Calculated properties

At the r2SCAN+rVV10 level, orthorhombic CsNdCdTe3 in Cmcm (T/K = 300) shows a lattice contribution to the thermal conductivity parallel to a of 1.4 W/(m K), a b-axis lattice thermal conductivity of 0.40 W/(m K) and a c-axis lattice thermal conductivity of 0.91 W/(m K). At the r2SCAN+rVV10 level, Ga5P3Te3 in Pmm2 (at 600 K) shows a lattice thermal conductivity of 3.5 W/(m K), a lattice thermal conductivity without isotope scattering of 3.5 W/(m K), a lattice thermal conductivity at a grain size of 100 nm of 2.6 W/(m K), a phonon thermal diffusivity of 2.1 mm²/s, a CV/V of 1.65 MJ/(m³ K) and a heat-capacity-weighted anharmonic linewidth-to-frequency ratio in percent of 1.7. According to DFT (r2SCAN), trigonal Cu2ScInO4 in P-3m1 (T/K = 600) has a lattice thermal conductivity of 10 W/(m K), a lattice thermal conductivity without isotope scattering of 10 W/(m K), a lattice thermal conductivity at a grain size of 100 nm of 6.3 W/(m K), a phonon thermal diffusivity of 3.4 mm²/s, a CV/V of 2.94 MJ/(m³ K) and a heat-capacity-weighted anharmonic linewidth-to-frequency ratio in percent of 3.0. According to DFT (r2SCAN), hexagonal Ba3Rh2MoO9 in P63/mmc (T/K = 300) has a lattice thermal conductivity of 4.3 W/(m K), a lattice thermal conductivity without isotope scattering of 4.4 W/(m K), a lattice thermal conductivity at a grain size of 100 nm of 3.3 W/(m K), a phonon thermal diffusivity of 1.8 mm²/s, a CV/V of 2.44 MJ/(m³ K) and a heat-capacity-weighted anharmonic linewidth-to-frequency ratio in percent of 1.3. At the DFT (r2SCAN) level, brannerite-type MgV2O6 in C2/m (at 600 K) shows a lattice contribution to the thermal conductivity parallel to a of 2.7 W/(m K), a b-axis lattice thermal conductivity of 4.3 W/(m K) and a c-axis lattice thermal conductivity of 2.7 W/(m K). According to r2SCAN+U, Li2Co(SO4)2 in P21/c (at 300 K) has a lattice thermal conductivity of 3.1 W/(m K), a lattice thermal conductivity without isotope scattering of 3.1 W/(m K), a lattice thermal conductivity at a grain size of 100 nm of 2.6 W/(m K), a phonon thermal diffusivity of 1.3 mm²/s, a CV/V of 2.33 MJ/(m³ K) and a heat-capacity-weighted anharmonic linewidth-to-frequency ratio in percent of 2.6. At the DFT (r2SCAN) level, TiGeSi in C2/c (at 600 K) (remark: metallic, and in good metals electrons carry most of the heat; by r2SCAN, their part is 55 W/(m K) at 300 K; the lattice part leaves out scattering by electrons, so may be too high) shows a lattice thermal conductivity of 5.6 W/(m K), a lattice thermal conductivity without isotope scattering of 5.7 W/(m K), a lattice thermal conductivity at a grain size of 100 nm of 4.1 W/(m K), a phonon thermal diffusivity of 2.1 mm²/s, a CV/V of 2.70 MJ/(m³ K) and a heat-capacity-weighted anharmonic linewidth-to-frequency ratio in percent of 1.7. According to DFT (r2SCAN), MgSn2O3 in Pnma (at 600 K) has a lattice thermal conductivity of 2.1 W/(m K), a lattice thermal conductivity without isotope scattering of 2.1 W/(m K), a lattice thermal conductivity at a grain size of 100 nm of 1.7 W/(m K), a phonon thermal diffusivity of 0.82 mm²/s, a CV/V of 2.51 MJ/(m³ K) and a heat-capacity-weighted anharmonic linewidth-to-frequency ratio in percent of 7.1. According to DFT (r2SCAN), orthorhombic CaMgGeO4 in Pnma (T/K = 300) has a lattice contribution to the thermal conductivity parallel to a of 5.1 W/(m K), a b-axis lattice thermal conductivity of 7.4 W/(m K) and a c-axis lattice thermal conductivity of 8.0 W/(m K). At the DFT (r2SCAN) level, monoclinic BiRuO4 in Pc (T/K = 600) shows a lattice contribution to the thermal conductivity parallel to a of 1.1 W/(m K), a b-axis lattice thermal conductivity of 1.4 W/(m K) and a c-axis lattice thermal conductivity of 2.0 W/(m K). At the r2SCAN+rVV10 level, orthorhombic ordered Ba0.75Ca0.25Se in Cmmm (T/K = 600) shows a lattice thermal conductivity of 1.7 W/(m K), a lattice thermal conductivity without isotope scattering of 1.7 W/(m K), a lattice thermal conductivity at a grain size of 100 nm of 1.2 W/(m K), a phonon thermal diffusivity of 1.4 mm²/s, a CV/V of 1.23 MJ/(m³ K) and a heat-capacity-weighted anharmonic linewidth-to-frequency ratio in percent of 4.6. At the r2SCAN+rVV10 level, trigonal Mg5MnSb4 in P3m1 (T/K = 300) shows a lattice contribution to the thermal conductivity parallel to a of 1.4 W/(m K), a b-axis lattice thermal conductivity of 1.4 W/(m K) and a c-axis lattice thermal conductivity of 1.2 W/(m K). At the r2SCAN+U level, MnCrO4 in Cmcm (at 600 K) shows a lattice thermal conductivity of 3.2 W/(m K), a lattice thermal conductivity without isotope scattering of 3.2 W/(m K), a lattice thermal conductivity at a grain size of 100 nm of 2.7 W/(m K), a phonon thermal diffusivity of 1.1 mm²/s, a CV/V of 2.97 MJ/(m³ K) and a heat-capacity-weighted anharmonic linewidth-to-frequency ratio in percent of 4.6. At the r2SCAN+rVV10 level, rhombohedral Ba3SmInS6 in R-3c (T/K = 300) shows a lattice thermal conductivity of 1.9 W/(m K), a lattice thermal conductivity without isotope scattering of 1.9 W/(m K), a lattice thermal conductivity at a grain size of 100 nm of 1.3 W/(m K), a phonon thermal diffusivity of 1.3 mm²/s, a CV/V of 1.46 MJ/(m³ K) and a heat-capacity-weighted anharmonic linewidth-to-frequency ratio in percent of 2.8. At the DFT (r2SCAN) level, kusachiite (Bi2CuO4) (T/K = 300) shows a lattice contribution to the thermal conductivity parallel to a of 4.7 W/(m K), a b-axis lattice thermal conductivity of 4.7 W/(m K) and a c-axis lattice thermal conductivity of 5.6 W/(m K). According to r2SCAN+U, MnTi2SbO8 in Cmmm (at 300 K) has a lattice thermal conductivity of 10 W/(m K), a lattice thermal conductivity without isotope scattering of 10 W/(m K), a lattice thermal conductivity at a grain size of 100 nm of 7.7 W/(m K), a phonon thermal diffusivity of 3.7 mm²/s, a CV/V of 2.81 MJ/(m³ K) and a heat-capacity-weighted anharmonic linewidth-to-frequency ratio in percent of 2.7. At the r2SCAN+U level, monoclinic RbCrV2O7 in P2/c (T/K = 300) shows a lattice contribution to the thermal conductivity parallel to a of 1.5 W/(m K), a b-axis lattice thermal conductivity of 4.5 W/(m K) and a c-axis lattice thermal conductivity of 5.7 W/(m K). At the DFT (r2SCAN) level, trigonal Nb2C in P-3m1 (T/K = 600) (remark: metallic, and in good metals electrons carry most of the heat; by r2SCAN, their part is 32 W/(m K) at 300 K; the lattice part leaves out scattering by electrons, so may be too high) shows a lattice thermal conductivity of 67 W/(m K), a lattice thermal conductivity without isotope scattering of 67 W/(m K), a lattice thermal conductivity at a grain size of 100 nm of 37 W/(m K), a phonon thermal diffusivity of 24 mm²/s, a CV/V of 2.74 MJ/(m³ K) and a heat-capacity-weighted anharmonic linewidth-to-frequency ratio in percent of 0.31. According to DFT (r2SCAN), orthorhombic Ca2PdF6 in Cmce (T/K = 300) has a lattice thermal conductivity of 4.0 W/(m K), a lattice thermal conductivity without isotope scattering of 4.0 W/(m K), a lattice thermal conductivity at a grain size of 100 nm of 3.1 W/(m K), a phonon thermal diffusivity of 1.5 mm²/s, a CV/V of 2.66 MJ/(m³ K) and a heat-capacity-weighted anharmonic linewidth-to-frequency ratio in percent of 2.9. At the DFT (r2SCAN) level, orthorhombic AgBiZrS4 in Imma (T/K = 300) shows a lattice thermal conductivity of 1.8 W/(m K), a lattice thermal conductivity without isotope scattering of 1.8 W/(m K), a lattice thermal conductivity at a grain size of 100 nm of 1.2 W/(m K), a phonon thermal diffusivity of 1.1 mm²/s, a CV/V of 1.59 MJ/(m³ K) and a heat-capacity-weighted anharmonic linewidth-to-frequency ratio in percent of 4.5. At the r2SCAN+rVV10 level, monoclinic Al4(P2S6)3 in C2 (T/K = 600) shows a lattice contribution to the thermal conductivity parallel to a of 3.9 W/(m K), a b-axis lattice thermal conductivity of 3.9 W/(m K) and a c-axis lattice thermal conductivity of 1.2 W/(m K). According to DFT (r2SCAN), kyanite-type Al2GeO5 (T/K = 600) has a lattice contribution to the thermal conductivity parallel to a of 10 W/(m K), a b-axis lattice thermal conductivity of 8.6 W/(m K) and a c-axis lattice thermal conductivity of 10 W/(m K). According to DFT (r2SCAN), CaHf(AsO4)2 in I-4m2 (at 600 K) has a lattice thermal conductivity of 3.8 W/(m K), a lattice thermal conductivity without isotope scattering of 3.8 W/(m K), a lattice thermal conductivity at a grain size of 100 nm of 3.1 W/(m K), a phonon thermal diffusivity of 1.2 mm²/s, a CV/V of 3.06 MJ/(m³ K) and a heat-capacity-weighted anharmonic linewidth-to-frequency ratio in percent of 3.6. According to DFT (r2SCAN), SrAuO2 in C2/m (at 600 K) has a lattice contribution to the thermal conductivity parallel to a of 4.2 W/(m K), a b-axis lattice thermal conductivity of 2.3 W/(m K) and a c-axis lattice thermal conductivity of 2.4 W/(m K). According to r2SCAN+rVV10, BaCaS2 in R-3m (at 600 K) has a lattice contribution to the thermal conductivity parallel to a of 2.5 W/(m K), a b-axis lattice thermal conductivity of 2.5 W/(m K) and a c-axis lattice thermal conductivity of 2.2 W/(m K). According to r2SCAN+U, monoclinic AgMgNiF6 in C2/c (T/K = 300) has a lattice contribution to the thermal conductivity parallel to a of 5.2 W/(m K), a b-axis lattice thermal conductivity of 4.1 W/(m K) and a c-axis lattice thermal conductivity of 3.1 W/(m K). At the r2SCAN+U level, rhombohedral Mg2CrV3O8 in R-3 (T/K = 600) shows a lattice contribution to the thermal conductivity parallel to a of 14 W/(m K), a b-axis lattice thermal conductivity of 14 W/(m K) and a c-axis lattice thermal conductivity of 15 W/(m K). At the DFT (r2SCAN) level, orthorhombic Ca5Ga2N4 in Cmce (T/K = 600) (remark: metallic, and in good metals electrons carry most of the heat; the lattice part leaves out scattering by electrons, so may be too high) shows a lattice thermal conductivity of 2.4 W/(m K), a lattice thermal conductivity without isotope scattering of 2.5 W/(m K), a lattice thermal conductivity at a grain size of 100 nm of 1.9 W/(m K), a phonon thermal diffusivity of 1.1 mm²/s, a CV/V of 2.27 MJ/(m³ K) and a heat-capacity-weighted anharmonic linewidth-to-frequency ratio in percent of 4.1. According to r2SCAN+rVV10, orthorhombic GeSbS in Pnna (T/K = 600) has a lattice contribution to the thermal conductivity parallel to a of 1.6 W/(m K), a b-axis lattice thermal conductivity of 1.5 W/(m K) and a c-axis lattice thermal conductivity of 0.35 W/(m K). At the DFT (r2SCAN) level, orthorhombic Ag2MnSnS4 in Pmn21 (T/K = 300) shows a lattice contribution to the thermal conductivity parallel to a of 1.2 W/(m K), a b-axis lattice thermal conductivity of 0.80 W/(m K) and a c-axis lattice thermal conductivity of 0.96 W/(m K). At the r2SCAN+rVV10 level, orthorhombic BaGa2Se4 in Cccm (T/K = 300) shows a lattice thermal conductivity of 2.5 W/(m K), a lattice thermal conductivity without isotope scattering of 2.6 W/(m K), a lattice thermal conductivity at a grain size of 100 nm of 1.8 W/(m K), a phonon thermal diffusivity of 1.8 mm²/s, a CV/V of 1.38 MJ/(m³ K) and a heat-capacity-weighted anharmonic linewidth-to-frequency ratio in percent of 1.5. At the DFT (r2SCAN) level, tetragonal CuMg30AlO32 in P4/mmm (T/K = 600) shows a lattice contribution to the thermal conductivity parallel to a of 11 W/(m K), a b-axis lattice thermal conductivity of 11 W/(m K) and a c-axis lattice thermal conductivity of 10 W/(m K).